1. Sr₂Pd₃Au₃Ga₂ [C2/m, no. 12]: DFT (PBEsol) (remark: doubtful: the cell and its end members may not have kept one structure) energy of mixing ΔE_mix (reference states: SrAu₃Ga and SrPd₃Ga, both in space group P4/nmm) -26.02 meV atom⁻¹